* Sr₂Cu₂CmRuO₉ (P3m1): DFT-r2SCAN convex hull distance ΔE_hull 73 meV/atom, cohesive energy (E_coh) 5.07 eV atom⁻¹, total density of states (TDOS) at EF 0.08 per eV per atom, band-structure Sommerfeld coefficient γ_band 0.23 ×10⁻⁴ k_B/K per atom, volumetric mass density 7.59 g/cm^3, total magnetic moment 4.03 μB per formula unit
* Ba₃Sr₂Mg₃ (Immm): DFT-r2SCAN convex hull distance ΔE_hull 42 meV/atom, cohesive energy (E_coh) 1.88 eV atom⁻¹, total density of states (TDOS) at EF 0.65 per eV per atom, band-structure Sommerfeld coefficient γ_band 12.24 mJ/(mol K²), volumetric mass density 2.98 g/cm^3
* La₄GeSbSe₂ (P2/m): r²SCAN+rVV10 convex hull distance ΔE_hull 28 meV/atom, cohesive energy (E_coh) 5.44 eV atom⁻¹, total density of states (TDOS) at EF 0.29 per eV per atom, band-structure Sommerfeld coefficient γ_band 5.44 mJ/(mol K²), volumetric mass density 6.15 g/cm^3, DFT+SOC formation energy -1.799 eV atom⁻¹
* Y₈CAs₄S₃ (R-3m): DFT-r2SCAN convex hull distance ΔE_hull 61 meV/atom, cohesive energy (E_coh) 5.65 eV atom⁻¹, total density of states (TDOS) at EF 0.21 per eV per atom, band-structure Sommerfeld coefficient γ_band 7.7 mJ/(mol K²), volumetric mass density 5.20 g/cm^3